Calculated properties

Ce6AmO12 (cerium americium oxide) in R-3 | r²SCAN+U (remark: Two compounds that might be among its lowest competing phases, Ce15AmO24 (structure by analogy, space group C2, with 40 atoms in its primitive cell) and Ce5Am11O24 (structure by analogy, space group P1, with 40 atoms in its primitive cell), went uncalculated, so the energy above the hull may be too low) | energy above hull: 3 meV/atom
Li2EuScF8 in I-4 | DFT (r2SCAN) | energy above hull: 7 meV/atom | cohesive energy: 5.17 eV/atom | density: 4.40 g/cm³
Na5Al(PO4)2F2 in P-3 | DFT (r2SCAN) | energy above hull: 0.0 meV/atom | cohesive energy: 4.95 eV/atom | density: 2.97 g/cm³
Ba3MnHf2O9 (barium manganese hafnium oxide) in P-3m1 | r²SCAN+U | energy above hull: 33 meV/atom | density: 7.90 g/cm³ | formation energy with spin-orbit coupling: -3.316 eV/atom
RbAg2HfF8 (rubidium silver hafnium fluoride) in C2/m | DFT (r2SCAN) | energy above hull: 92 meV/atom | cohesive energy: 4.34 eV/atom | density: 4.75 g/cm³ | formation energy with spin-orbit coupling: -2.686 eV/atom
Na3Tl3PdBr8 in C2/m | r²SCAN+rVV10 | energy above hull: 64 meV/atom | cohesive energy: 2.91 eV/atom | density: 5.13 g/cm³ | formation energy with spin-orbit coupling: -1.089 eV/atom
Li2PbI4 (lithium lead iodide) in C2/m | r²SCAN+rVV10 | energy above hull: 27 meV/atom | cohesive energy: 2.80 eV/atom | density: 4.97 g/cm³ | formation energy with spin-orbit coupling: -1.020 eV/atom
KInGa2Br8 (potassium indium gallium bromide) in P-3 | r²SCAN+rVV10 | energy above hull: 38 meV/atom | cohesive energy: 2.88 eV/atom | density: 3.68 g/cm³
NaLi2Co(CO3)(PO4) in P21 | r²SCAN+U | energy above hull: 38 meV/atom | density: 3.04 g/cm³
Tl3PaV2S6 (thallium protactinium vanadium sulfide) in C2/m | DFT (r2SCAN) | energy above hull: 1 meV/atom | cohesive energy: 4.48 eV/atom | density: 6.88 g/cm³ | formation energy with spin-orbit coupling: -1.138 eV/atom
Ca2B2O5 in P21/c | DFT (r2SCAN) | energy above hull: 5 meV/atom | cohesive energy: 6.48 eV/atom | density: 2.83 g/cm³; vs observed: density 2.85 g/cm³
Na5SnAs3 (sodium tin arsenide) in P21/c | DFT (r2SCAN) | energy above hull: 0.0 meV/atom | cohesive energy: 2.47 eV/atom | density: 3.45 g/cm³ | formation energy with spin-orbit coupling: -0.556 eV/atom